DFT results

1. Y2MgNi3Sb3 in P3m1: r2SCAN unit-cell volume 183.3 Å³, number of formula units Z 1
2. Hg3SSeTe in Imm2: Stillinger-Weber (force field) cell volume V 345.3 Å³, number of formula units Z 2
3. NbAlN2 in P3m1: PET-OMAD-S (machine-learned potential) unit cell volume 46.76 Å³, number of formula units Z 1, volume per atom 11.69 Å³
4. Ba2RhPt3As4 in P-4m2: r2SCAN unit cell volume (10 atoms) 209.0 Å³
5. MgSc2SiN4 in I-42m: r2SCAN unit cell volume 201.8 Å³, number of formula units Z 2
6. (TeCl3)(AsF6) in P21/c: r2SCAN+rVV10 cell volume V 826.8 Å³, number of formula units Z 4
7. LaAlTe3 in Pnma: r2SCAN+rVV10 conventional cell volume 599.4 Å³, number of formula units Z 4
8. Ta6Nb5Pt in Immm: r2SCAN cell volume (24 atoms) 423.6 Å³